Simulation summary

Calculations on Sr6GeN2 in C2/m with r2SCAN+rVV10 yield a number of electrons per f.u. not assigned to any atom of 0.42.
Calculations on Sr6SnGe2 in Immm with r2SCAN meta-GGA yield a number of electrons per f.u. not assigned to any atom of 0.77.